Calculated properties

Within DFT-HSE06, V2MoGe2 (P4/mbm, #127) is found to have a unit cell volume (10 atoms) of 141.4 Å³.

Within r2SCAN+SOC, Mo2IrCu (Fmmm) is found to have a unit cell volume (16 atoms) of 227.1 Å³.

telluropalladinite (Pd9Te4) was studied in DFT-r2SCAN, where its unit-cell volume (52 atoms) equals 947.4 Å³.

hexagonal ZrO was studied in HSE12, where its unit cell volume equals 75.85 Å³, its number of formula units Z equals 3 and its volume per atom equals 12.64 Å³.

Within DFT-r2SCAN, Ba4As2O (I4mm, #107) is found to have a cell volume (14 atoms) of 462.1 Å³.

Within LAK, rock-salt BaTe (Fm-3m) is found to have a conventional cell volume (8 atoms) of 366.1 Å³.

Co2AlSi2 (P-3m1, #164) was studied in DFT (LDA), where its conventional cell volume (Z = 1) equals 59.09 Å³.

NbSe2I2 (P-1, #2) was studied in HSE06+D3, where its cell volume V (Z = 2) equals 279.7 Å³.

Within DFT-PBEsol, Lu4S5O (C2) is found to have a unit-cell volume of 421.3 Å³ and a number of atoms in the cell of 20.

Within DFT-HSE06, RuSn (P6_3/mmc, #194) is found to have a unit cell volume of 77.42 Å³ and a number of atoms in the cell of 4.

NbNi2Cu (I4/mmm, #139) was studied in LAK, where its unit cell volume (Z = 2) equals 104.3 Å³.

Cu2ZnGa2S5 (Cm) was studied in SevenNet-l3i5 (machine-learned potential), where its unit cell volume equals 386.4 Å³ and its number of atoms in the cell equals 20.

Within DFT-r2SCAN, TaRh (P2_1/m, #11) is found to have a unit cell volume of 63.19 Å³ and a number of atoms in the cell of 4.

Mg7Ga4 (P-6m2) was studied in DFT-r2SCAN, where its unit-cell volume (Z = 1) equals 219.9 Å³ and its volume per atom equals 19.99 Å³.

NaAlH4 (I4_1/a, #88) was studied in DFT-r2SCAN, where its volume of the conventional unit cell equals 271.4 Å³ and its number of atoms in the cell equals 24.

WMoTe2S2 (Pmc2_1, #26) was studied in r2SCAN+rVV10, where its unit-cell volume equals 257.0 Å³ and its number of formula units Z equals 2.